Computed values

DFT-r2SCAN predicts that KNiCoSe₃ (space group C222₁) has an energy of formation of -0.6 eV per atom.

r²SCAN+rVV10 predicts that LuCdInSe₃ (space group Cmcm) has an energy of formation of -1.1 eV per atom.

DFT-r2SCAN predicts that RhPt3Al3Si (space group R3) has an energy of formation of -1.0 eV per atom.

DFT-r2SCAN gives KLaS2 (space group R-3m) an energy of formation of -2.2 eV per atom.

DFT-r2SCAN predicts that Ba₂Mg₃PtZn₄ (space group Pmm2) has an energy of formation of -0.3 eV per atom.

r²SCAN+rVV10 predicts that Tl3I2Br (space group Cmmm) has an energy of formation of -0.8 eV per atom.

r²SCAN+rVV10 predicts that MnSbF₇ (space group C2/m) has an energy of formation of -2.6 eV per atom.

DFT-r2SCAN gives LaGa₆ (space group Pm-3m) an energy of formation of 0.2 eV per atom.